Computed values

formula  symmetry  system  theory  remark  result
FeGa2S4  I-42m  -  r2SCAN  -  largest spin moment within a sphere 3.26 μB
Zn4NiO5  P1  -  r2SCAN+U  -  formation energy -1.53 eV/atom
CaAlSiH (11-20)  P3m1  8.2 Å thick layer  LDA  doubtful: it includes the strain energy of another functional's geometry  surface energy 1.11 J/m2
BaTe  P63/mmc  -  r2SCAN  -  lowest optical phonon at the zone centre (negative if imaginary) 64.86 cm⁻¹; mean lattice thermal conductivity at 300 K 3.927 W/(m K); lattice thermal conductivity across the c axis at 300 K 3.378 W/(m K); lattice thermal conductivity along the c axis at 300 K 5.026 W/(m K); mean lattice thermal conductivity at 300 K with a single isotope of each element 3.997 W/(m K)
ZnInGeAs3  Cm  -  r2SCAN+rVV10  -  volume 24.1 Å³/atom
Co2UN2  P4mm  -  r2SCAN  the magnetic order is undecided  net magnetic moment 0.61 μB/atom
Sc2NiAl  P4/mmm  -  AM05  -  volume 17.1 Å³/atom
Yb2V2O7  Fd-3m  -  r2SCAN+U  -  calculated band gap with spin-orbit coupling 0.00 eV
Cr0.062Sr0.938O  Fm-3m  statistically disordered mixed crystal  r2SCAN  -  mean nearest neighbour distances (Sr–O) 2.58 Å; mean nearest neighbour distances (Cr–O) 2.39 Å
Pt2Si3  P63/mmc  -  rSCAN  -  volume 15.9 Å³/atom
Cs2LiLuCl6  Fm-3m  -  r2SCAN+rVV10  -  mean phonon frequency (Cs) 58 cm-1; mean phonon frequency (Li) 213 cm-1; mean phonon frequency (Lu) 109 cm-1; mean phonon frequency (Cl) 151 cm-1
a-GeSbTeSe (atomic ratio Ge:Sb:Te:Se = 25:24:18:33)  -  -  r2SCAN with HSE06's shift  a learned potential made the glass  refractive index at 1550 nm 4.247
InAl2Br8  C2/m  -  r2SCAN+rVV10 shifted to the HSE06 gap  -  calculated onset above band gap 0.08 eV; onset of direct absorption at 10 per μm 0.99 eV; direct absorption at 589 nm 0.00 per μm
GeTeSe  P1  at 300 K  r2SCAN+rVV10  -  median speed (heat carriers along the worst direction) 0.95 km/s; median lifetime (heat carriers along the worst direction) 21 ps
Fe2ZrO5  Cmcm  -  HSE06  -  calculated band gap 3.68 eV
MgZn2Al  Cmcm  -  r2SCAN  -  interband ε2 (0.5 eV) 30; interband ε2 (0.75 eV) 55; interband ε2 (1 eV) 59; interband ε2 (1.25 eV) 71; interband ε2 (1.5 eV) 55; interband ε2 (2 eV) 42